r²SCAN predicts that orthorhombic ordered Sn0.25Ge0.625Si0.125 [Pmm2] has a unit cell volume of 202.9 Å³, a number of atoms in the cell of 8 and a volume per atom of 25.36 Å³.

GGA-PBEsol predicts that tetragonal MgAgCu [P4/nmm] (remark: doubtful: it relaxed to a cell whose proportions differ from the given one's by over 8%) has a unit cell volume (Z = 2) of 92.85 Å³ and a volume per atom of 15.47 Å³.

r2SCAN+rVV10 predicts that monoclinic AuAsO4 [C2/c] has a unit cell volume (24 atoms) of 348.2 Å³.

MACE-MPA-0 (machine-learned potential) predicts that hexagonal Ta6Bi2P [P-62m] has a unit cell volume of 163.8 Å³, a number of formula units Z of 1 and a volume per atom of 18.20 Å³.